## orthorhombic La2SnS5 (No. 55), (010)-oriented surface, S termination above La, from the bulk band edges
r2SCAN results
surface electron affinity: 4.12 eV

## monoclinic AgSiTeO6 (No. 15), (001)-oriented surface, half a plane of Ag termination above 3 O, from the bulk band edges
HSE06 results
surface electron affinity: 6.03 eV

## trigonal La3BiSe2 (No. 164), (10-10)-oriented surface, 7.6 Å film
HSE06 results
surface electron affinity: 3.02 eV

## monoclinic TiSn4S8Se2 (No. 12), two-dimensional crystal, 2 layers
r2SCAN+D3(BJ) results
surface electron affinity: 5.84 eV

## orthorhombic C12H8Br2FeN4 (No. 58), (010)-oriented surface, N termination above H, from the bulk band edges
HSE06 results
surface electron affinity: 3.86 eV

## triclinic La8Cu3O16 (No. 1), (01-1)-oriented surface, O termination above La and O, from the bulk band edges
r2SCAN results
surface electron affinity: 3.71 eV

## Ca3WO6 (R-3), (21-34) surface, ending in Ca over CaO3, from the bulk band edges
r2SCAN results
surface electron affinity: 1.80 eV

## trigonal CaMgMnF6 (No. 163), (10-11)-oriented surface, F termination above Mg (out of MgF) and F, from the bulk band edges
HSE06 results
surface electron affinity: 1.49 eV

## orthorhombic CsCuS4 (No. 19), (011)-oriented surface, Cs termination above S, from the bulk band edges
r2SCAN+rVV10 results
surface electron affinity: 2.05 eV

## orthorhombic SnGeSSe (No. 59), (100)-oriented surface, 8.0 Å film
HSE06 results
surface electron affinity: 3.69 eV

## orthorhombic cesium tetrachloroferrate(III) (CsFeCl4) (No. 62), (100)-oriented surface, Cl termination above Cs, from the bulk band edges
r2SCAN+U+rVV10 results
surface electron affinity: 4.26 eV

## monoclinic BeSiAsP (No. 9), (010)-oriented surface, SiAs termination above BeP, from the bulk band edges
r2SCAN results
surface electron affinity: 4.16 eV

## orthorhombic NaAgN2O4 (No. 43), (010)-oriented surface, 8.3 Å film
HSE06 results
surface electron affinity: 3.11 eV

## monoclinic VTeI (No. 11), two-dimensional crystal, 2 layers
LDA results
surface electron affinity: 4.61 eV

## triclinic Bi2AlSe2BrCl4 (No. 2), (001)-oriented surface, half a plane of Cl termination above Al, 2 Cl, half a plane of Cl and Se, from the bulk band edges
r2SCAN+rVV10 results
surface electron affinity: 6.26 eV

## tetragonal MgZn2SSe2 (No. 119), (100)-oriented surface, 6.0 Å film
PBEsol results
surface electron affinity: 3.66 eV

## orthorhombic Ca2AuN (No. 63), (110)-oriented surface, 6.8 Å film
r2SCAN results
surface electron affinity: 2.26 eV

## monoclinic Ca2ScTaN4 (No. 10), (111)-oriented surface, 2 N termination above Ca2ScTa, from the bulk band edges
r2SCAN results
surface electron affinity: 3.01 eV

## monoclinic Ba3Y2Cu2PtO10 (No. 12), (001)-oriented surface, half a plane of O termination above Cu, from the bulk band edges
r2SCAN results
surface electron affinity: 3.73 eV

## Mg2Cd2TeSe3 (C2), (001) surface, ending in half a plane of Te over Cd, from the bulk band edges
HSE06 results
surface electron affinity: 4.62 eV

## monoclinic Cu2SiTe3 (No. 9), (010)-oriented surface, half a plane of Cu2Te2 termination above CuSiTe2, from the bulk band edges
r2SCAN+rVV10 results
surface electron affinity: 4.15 eV

## rhombohedral RbGdS2 (No. 166), (10-11)-oriented surface, half a plane of Rb termination above S, from the bulk band edges
r2SCAN+rVV10 results
surface electron affinity: 1.91 eV

## orthorhombic Mg2CdSeS2 (No. 36), (310)-oriented surface, MgCdSeS termination above MgS, from the bulk band edges
r2SCAN+rVV10 results
surface electron affinity: 3.73 eV

## orthorhombic Sr2SnS4 (No. 40), (010)-oriented surface, half a plane of Sr termination above S, from the bulk band edges
HSE06 results
surface electron affinity: 1.73 eV

## monoclinic YScGeO5 (No. 15), (100)-oriented surface, O termination above O and YScGeO, from the bulk band edges
r2SCAN results
surface electron affinity: 2.73 eV

## monoclinic PbSnSSe (No. 11), (010)-oriented surface, 6.3 Å film
TM results
surface electron affinity: 3.82 eV

## cubic Cs2LiLuCl6 (No. 225), (110)-oriented surface, half a plane of Cl termination above Cs2LiLuCl2, from the bulk band edges
r2SCAN+rVV10 results
surface electron affinity: 2.14 eV

## hexagonal barium oxide (BaO) (No. 194), (0001)-oriented surface, BaO termination above BaO, from the bulk band edges
HSE06 results
surface electron affinity: 0.14 eV
experiment: BaO (Fm-3m): surface electron affinity = 0.6 eV (approximate, oxide cathode, photoemission and absorption thresholds)

## hexagonal cesium magnesium bromide (CsMgBr3) (No. 194), (10-10)-oriented surface, 19.6 Å film
LAK results
surface electron affinity: 1.12 eV

## orthorhombic C8H4N4O2Pb (No. 20), (001)-oriented surface, 2 H termination above O, from the bulk band edges
HSE06 results
surface electron affinity: 2.44 eV

## post-perovskite calcium stannate, (001)-oriented surface, O termination above Sn, from the bulk band edges
r2SCAN results
surface electron affinity: 4.39 eV

## K2PO3F (Pnma), (001) surface, ending in O (out of OF) over F (out of OF), K, P, 2 O, K, K, 2 O, P, K, OF, OF and K, from the bulk band edges
r2SCAN results
surface electron affinity: 1.00 eV